Calculated properties

| crystal | symmetry | theory | result |
|---|---|---|---|
| K3NpZr2S6 | C2/m | DFT (r2SCAN) | Np 6d projected DOS at the Fermi level (states/eV per Np atom) 0.36; Np 5f projected DOS at the Fermi level (states/eV per Np atom) 0.099; Zr 4d projected DOS at the Fermi level (states/eV per Zr atom) 0.69; S 3p projected DOS at the Fermi level (states/eV per S atom) 0.046 |
| intermetallic Ca4RhIr | #15 | DFT (r2SCAN) | Ca 3d projected DOS at the Fermi level (states/eV per Ca atom) 0.24; Rh 4d projected DOS at the Fermi level (states/eV per Rh atom) 0.25; Ir 5d projected DOS at the Fermi level (states/eV per Ir atom) 0.19 |
| NiIr | Pmma | DFT (r2SCAN) | Ni 3d projected DOS at the Fermi level (states/eV per Ni atom) 1.01; Ir 5d projected DOS at the Fermi level (states/eV per Ir atom) 1.25 |
| intermetallic MgNiPdZn | #216 | DFT (r2SCAN) | Ni 3d projected DOS at the Fermi level (states/eV per Ni atom) 0.66; Pd 4d projected DOS at the Fermi level (states/eV per Pd atom) 0.24; Zn 3d projected DOS at the Fermi level (states/eV per Zn atom) 0.007 |